DFT results

r2SCAN+U+rVV10 predicts that V3TeCl7 in #156 has a maximum magnetic moment on an individual atom of 1.82 μB, a net magnetization of 0.00 T and an energy gain of the FM state over the most stable alternative spin configuration of -3 meV per magnetic atom.

r2SCAN+U predicts that Ba2Fe4Cr2O11 in C2 has a maximum magnetic moment on an individual atom of 3.72 μB and an energy gain of the FM state over the most stable alternative spin configuration of -237 meV per magnetic atom.

r²SCAN predicts that Zr5TiAl2 in #139 has a maximum magnetic moment on an individual atom of 0.79 μB, a net magnetization of 0.00 T, a magnitude of the spin polarization at the Fermi level of 0.0 % and an energy gain of the FM state over the most stable alternative spin configuration of -19 meV per magnetic atom.

r²SCAN gives Ni3Pb2S2 in #199 (remark: the magnetic order is undecided) a maximum magnetic moment on an individual atom of 0.08 μB, a net magnetization of 0.02 T, a magnitude of the spin polarization at the Fermi level of 17 % and an energy gain of the FM state over the most stable alternative spin configuration of 0.1 meV per magnetic atom.

r2SCAN+U+rVV10 gives VOF2 in #46 a maximum magnetic moment on an individual atom of 0.74 μB, a net magnetization of 0.00 T and an energy gain of the FM state over the most stable alternative spin configuration of -20 meV per magnetic atom.

r²SCAN predicts that Rh2TaGa in #225 has a maximum magnetic moment on an individual atom of 0.22 μB, a net magnetization of 0.11 T, a magnitude of the spin polarization at the Fermi level of 11 % and an energy gain of the FM state over the most stable alternative spin configuration of 2 meV per magnetic atom.

GGA-PBE gives Sr3CrO5 in #140 a maximum magnetic moment on an individual atom of 1.39 μB, a net magnetization of 0.00 T and an energy gain of the FM state over the most stable alternative spin configuration of -1 meV per magnetic atom.

r²SCAN predicts that Zr6CoIn2 in #189 has a maximum magnetic moment on an individual atom of 0.14 μB, a net magnetization of 0.10 T, a magnitude of the spin polarization at the Fermi level of 7 % and an energy gain of the FM state over the most stable alternative spin configuration of 6.2 meV per magnetic atom.

r²SCAN gives K2AgCuF6 in #11 a maximum magnetic moment on an individual atom of 0.94 μB, a net magnetization of 0.09 T, a magnitude of the spin polarization at the Fermi level of 5 % and an energy gain of the FM state over the most stable alternative spin configuration of 16 meV per magnetic atom.

r²SCAN predicts that Rb2CaMnF6 in Fm-3m has a maximum magnetic moment on an individual atom of 4.24 μB, a net magnetization of 0.36 T and an energy gain of the FM state over the most stable alternative spin configuration of 0.0 meV per magnetic atom.

r2SCAN+rVV10 gives KNi2Se2 in #139 a maximum magnetic moment on an individual atom of 0.94 μB, a net magnetization of 0.27 T, a magnitude of the spin polarization at the Fermi level of 26 % and an energy gain of the FM state over the most stable alternative spin configuration of 6.7 meV per magnetic atom.

r²SCAN gives KCoO3 in #221 a maximum magnetic moment on an individual atom of 2.37 μB, a net magnetization of 0.87 T, a magnitude of the spin polarization at the Fermi level of 61 % and an energy gain of the FM state over the most stable alternative spin configuration of 212.6 meV per magnetic atom.

r²SCAN gives ThU2O6 in #71 a maximum magnetic moment on an individual atom of 1.67 μB and a net magnetization of 0.00 T.

r2SCAN+rVV10 gives RbScCl3 in #74 a maximum magnetic moment on an individual atom of 0.62 μB, a net magnetization of 0.09 T, a magnitude of the spin polarization at the Fermi level of 99 % and an energy gain of the FM state over the most stable alternative spin configuration of 4 meV per magnetic atom.

r²SCAN gives MgTaN2 in #194 (remark: the magnetic order is undecided) a maximum magnetic moment on an individual atom of 0.25 μB, a net magnetization of 0.20 T, a magnitude of the spin polarization at the Fermi level of 61 % and an energy gain of the FM state over the most stable alternative spin configuration of 0.0 meV per magnetic atom.

r2SCAN+U predicts that NiP2O5F2 in #5 has a maximum magnetic moment on an individual atom of 1.73 μB, a net magnetization of 0.00 T and an energy gain of the FM state over the most stable alternative spin configuration of -1 meV per magnetic atom.

r2SCAN+U predicts that FeGa2CrO6 in #7 has a maximum magnetic moment on an individual atom of 3.91 μB, a net magnetization of 0.00 T and an energy gain of the FM state over the most stable alternative spin configuration of -87 meV per magnetic atom.

r²SCAN gives Fe3Co4Al in #141 a maximum magnetic moment on an individual atom of 3.08 μB, a net magnetization of 1.91 T, a magnitude of the spin polarization at the Fermi level of 83 % and an energy gain of the FM state over the most stable alternative spin configuration of 220 meV per magnetic atom.

r2SCAN+U gives Mn2Fe3Ti3O12 in #1 a maximum magnetic moment on an individual atom of 4.11 μB, a net magnetization of 0.77 T and an energy gain of the FM state over the most stable alternative spin configuration of -81.8 meV per magnetic atom.

r²SCAN gives Ba4Fe3HfO12 in Im-3 a maximum magnetic moment on an individual atom of 3.05 μB, a net magnetization of 0.54 T and an energy gain of the FM state over the most stable alternative spin configuration of 10.9 meV per magnetic atom.

r²SCAN gives Li4Ni3MnO8 in #166 (remark: the magnetic order is undecided) a maximum magnetic moment on an individual atom of 2.50 μB, a net magnetization of 0.09 T, a magnitude of the spin polarization at the Fermi level of 79 % and an energy gain of the FM state over the most stable alternative spin configuration of 0.0 meV per magnetic atom.

r²SCAN gives Cs2AgBaCl6 in Fm-3m a maximum magnetic moment on an individual atom of 0.41 μB, a net magnetization of 0.03 T and an energy gain of the FM state over the most stable alternative spin configuration of 0.0 meV per magnetic atom.

r²SCAN gives RbCu2O2 in Cmcm (remark: the magnetic order is undecided) a maximum magnetic moment on an individual atom of 0.57 μB, a net magnetization of 0.00 T and an energy gain of the FM state over the most stable alternative spin configuration of 0.0 meV per magnetic atom.

r2SCAN+U predicts that MnFeVO5 in C2/c has a maximum magnetic moment on an individual atom of 4.15 μB, a net magnetization of 0.00 T and an energy gain of the FM state over the most stable alternative spin configuration of -103 meV per magnetic atom.